First-principles data

formula  space group  case  functional  remark  result
hexagonal In₃Ir₂La₃  P-62m  -  r2SCAN meta-GGA  -  magnitude of CQ(In) 138 MHz; highest ν_NQR(In) 22.6 MHz
tetragonal AgBa₂Cu₃Sb₄  P-4m2  -  r²SCAN+rVV10  -  shear elastic modulus 29.5 GPa; Young's modulus (Y) 77.0 GPa; negative ratio of transverse to axial strain 0.30; crystal density 7.31 g/cm3; incompressibility K 65.4 GPa; universal anisotropy index (5G_V/GR + KV/KR − 6) 0.24
triclinic C₁₈H₁₀O₃S₃  P-1  -  r²SCAN+rVV10 shifted to the HSE06 gap  -  589 nm refractive index along an indicatrix axis inclined at 21° to a 1.77; refractive index for 589 nm light polarised at an angle of 38° to the b-axis 2.36; refractive index at 589 nm at 23° to the c axis 3.66
tetragonal As₂CoIrSr  I-4m2  -  r2SCAN meta-GGA  -  unsigned on-site spin magnetic moment (Co, w/ SOC) 1.37 μB
orthorhombic CuMg₂Sr  Cmcm  -  r2SCAN meta-GGA  -  DOS at the Fermi level 0.53 per eV per atom
trigonal AsAuO₆Te  P-31c  hole transport  r²SCAN + SOC  The undoped crystal's own electrons and holes change the coefficient by 10 μV/K or more up to 10²¹ per cm³ at 300 K, up to 10²¹ at 600 K and up to 10²¹ at 900 K, and the second set's often at heavier doping and lower temperature too. Those values, of which some even have their sign reversed, hang on the overlap, and on giving electrons and holes the same relaxation time. r2SCAN can close a real gap  Seebeck coefficient α for a doping density of 1e+18/cm³ at 600 K 8 μV/K; Seebeck coefficient α for a doping density of 1e+19/cm³ at 600 K 9 μV/K; Seebeck coefficient α for a doping density of 1e+20/cm³ at 600 K 16 μV/K; Seebeck coefficient α for a doping density of 1e+21/cm³ at 600 K 56 μV/K
tetragonal Cs₂CuF₆  I4/mmm  -  HSE06 hybrid DFT  -  calculated bandgap energy 2.15 eV
FePt3  Cmmm  -  r2SCAN meta-GGA  -  L* 86; CIELAB a* 0.00; CIELAB yellow-blue coordinate b* 3; CIELAB chroma C* 3
monoclinic Cd₂CeMnO₆  P2₁/c  -  r²SCAN+U  -  Mn 3d PDOS per atom integrated over occupied states 4.7; centre of gravity of the occupied Mn 3d states with respect to the top of the valence band -3.67 eV; O 2p PDOS per atom integrated over occupied states 4.9; centre of gravity of the occupied O 2p states with respect to the top of the valence band -2.10 eV
Ba2MnSbO6  I4/mmm  -  r²SCAN+U  -  Ba 5p PDOS per atom integrated over occupied states 5.9; centre of gravity of the occupied Ba 5p states with respect to the top of the valence band -10.75 eV; Mn 3d PDOS per atom integrated over occupied states 4.9; centre of gravity of the occupied Mn 3d states with respect to the top of the valence band -3.71 eV; Sb 5s PDOS per atom integrated over occupied states 0.7; centre of gravity of the occupied Sb 5s states with respect to the top of the valence band -8.54 eV
amorphous Si₀.₉La₀.₁O₁.₄₂N₀.₃₅/GaAs interface  -  -  r2SCAN meta-GGA  a learned potential made the glass; this method failed its lab check  insulator density 2.779 g/cm3; insulator's high-frequency relative permittivity ε∞ 2.592
orthorhombic AuCu₆Ga₂  Immm  -  r2SCAN meta-GGA  -  Drude plasma energy ħΩ_p 6.53 eV; r.m.s. Fermi speed 8.67 ×10⁵ m/s; ρ·λ 10.6 ×10⁻¹⁶ Ω m²; min. plasma freq. 5.70 eV; ωp,max 7.70 eV; ρ0λ along the best axis 8.21 ×10⁻¹⁶ Ω m²
rhombohedral As₃Ga₅PSb  R3m  under uniaxial strain of +2.25% in the [11-20] direction, other dimensions fixed  r2SCAN meta-GGA  -  frequency of the lowest Γ-point optical mode (negative values denote imaginary frequencies) 41.36 1/cm
cubic Pd₆SnTh  Fm-3m  -  r2SCAN meta-GGA  -  mean atomic volume 17.2 Å³/atom
NaPb2InI6  R3  -  r²SCAN+rVV10  -  average QTAIM charge of Na 0.87 e; average QTAIM charge of Pb 1.03 e; average QTAIM charge of In 0.64 e; average QTAIM charge of I -0.59 e
hexagonal GeNi₂  P6₃/mmc  -  r2SCAN meta-GGA  -  ρλ figure of merit along the worst transport axis 11.9 ×10⁻¹⁶ Ω m²